1. EuO14P5 (P2_1/c, no. 14): r2SCAN (remark: the magnetic order is undecided) site magnetic moment (max.) 5.94 μB, μ_0M_s 0.27 T, energy gain of the FM state over the most stable alternative spin configuration 0.0 meV per magnetic atom
2. AsBaPd2 (I4_1/amd, no. 141): r2SCAN+rVV10 worst-axis resistivity scaling figure of merit ρ0 × λ 55.7 ×10⁻¹⁶ Ω m²
3. Ag6BiIn (Pmm2, no. 25): r2SCAN interband contribution to ε2 at 0.5 eV 65, interband contribution to ε2 at 0.75 eV 40, interband contribution to ε2 at 1 eV 34, interband contribution to ε2 at 1.25 eV 43, interband contribution to ε2 at 1.5 eV 40, interband contribution to ε2 at 2 eV 19
4. Li3O8PtRh3 (R-3m, no. 166): r2SCAN electron effective mass mn* (density of states) 3.8 mₑ, CB effective density of states at 300 K 1.9e+20 cm^-3, ΔE to next CB 0.00 eV, effective mass of holes 5.3 mₑ, valence band DOS mass 10 mₑ, effective density of states for holes at T = 300 K 8.2e+20 cm^-3
5. dibarium silicide (Ba2Si) (Pnma, no. 62), (001) facet, film 14.9 angstroms in thickness: r2SCAN+D3(BJ) surface ionization potential (IP) 2.01 eV
6. SrZrTeO6 (P-31c), at 300 K: r2SCAN κL 5.0 W/m-K, isotopically pure lattice thermal conductivity 5.0 W/m-K, phonon thermal conductivity κph in grains of size 100 nm 3.6 W/m-K, lattice thermal diffusivity 2.3 mm²/s, CV 2.11 MJ/(m³ K), specific-heat-weighted anharmonic phonon linewidth in percent of frequency 1.5
7. PbS3Sn (Pnma, no. 62), (100) facet, terminated by Pb over S (out of SnS), S, Sn (out of SnS), S, Pb and S, from the bulk band edges: HSE06 surface ionization potential (IP) 4.55 eV
8. Am2NpO6 (P-3m1, no. 164): r2SCAN+U calculated band gap with SOC 0.00 eV